First-principles data

| Formula | Space group | System | Method | Remark | Result |
|---|---|---|---|---|---|
| cubic CsCdCl3 | - | n-type conduction | HSE06 + spin-orbit coupling | - | absolute Seebeck coefficient S(T = 300 K) at doping level N = 1e+18 cm⁻³ -326 μV K⁻¹; absolute Seebeck coefficient S(T = 300 K) at doping level N = 1e+19 cm⁻³ -145 μV K⁻¹; absolute Seebeck coefficient S(T = 300 K) at doping level N = 1e+20 cm⁻³ -39 μV K⁻¹ |
| MgIn2GeN4 | I-42m, no. 121 | n-type conduction | r2SCAN + spin-orbit coupling | - | absolute Seebeck coefficient S(T = 300 K) at doping level N = 1e+18 cm⁻³ -249 μV K⁻¹; absolute Seebeck coefficient S(T = 300 K) at doping level N = 1e+19 cm⁻³ -91 μV K⁻¹; absolute Seebeck coefficient S(T = 300 K) at doping level N = 1e+20 cm⁻³ -25 μV K⁻¹ |
| pucherite (BiVO4) | - | n-type conduction | HSE06 + spin-orbit coupling | - | absolute Seebeck coefficient S(T = 300 K) at doping level N = 1e+18 cm⁻³ -707 μV K⁻¹; absolute Seebeck coefficient S(T = 300 K) at doping level N = 1e+19 cm⁻³ -509 μV K⁻¹; absolute Seebeck coefficient S(T = 300 K) at doping level N = 1e+20 cm⁻³ -314 μV K⁻¹; absolute Seebeck coefficient S(T = 300 K) at doping level N = 1e+21 cm⁻³ -143 μV K⁻¹ |
| CaTe2 | I4/mcm, no. 140 | n-type conduction | r2SCAN + spin-orbit coupling | The undoped crystal's own electrons and holes change the coefficient by 10 μV/K or more up to 10¹⁸ per cm³ at 300 K, up to 10¹⁹ at 600 K and up to 10²⁰ at 900 K, and the second set's often at heavier doping and lower temperature too. Those values hang on the gap, and on giving electrons and holes the same relaxation time. r2SCAN usually makes a gap too narrow. HSE06 gives these bands a gap of 0.58 eV | absolute Seebeck coefficient S(T = 300 K) at doping level N = 1e+18 cm⁻³ -600 μV K⁻¹; absolute Seebeck coefficient S(T = 300 K) at doping level N = 1e+19 cm⁻³ -439 μV K⁻¹; absolute Seebeck coefficient S(T = 300 K) at doping level N = 1e+20 cm⁻³ -252 μV K⁻¹; absolute Seebeck coefficient S(T = 300 K) at doping level N = 1e+21 cm⁻³ -111 μV K⁻¹ |